Computed values

compound & symmetry & method & theoretical density [g cm⁻³] & E$_{compound}$ − E$_{competing}$ phases [meV atom⁻¹] & cohesive energy E$_c$ [eV atom⁻¹] & electronic density of states at the Fermi level N(E$_F$) [per eV per atom] \\
\hline
Al2BC & R-3m & r2SCAN & 2.91 & 230 & 5.21 & 0.12 \\